Within r2SCAN, BaZnF$_{4}$ (barium zinc fluoride) [Cmc2$_{1}$] is found to have a formation energy of -3.41 eV/atom.